Calculated properties

Within r2SCAN+U, AlMoO(PO4)2 [P4/ncc, no. 130] is found to have a net magnetization of 0.00 μB per atom. cobalt(II) fluoride [P42/mnm, no. 136] was studied in AM05, where its net magnetization equals 1.00 μB per atom.